Simulation summary

PtCu$_{3}$ (No. 194)
functional: EAM (force field)
energy relative to the Pm-3m structure: 1.96 meV/atom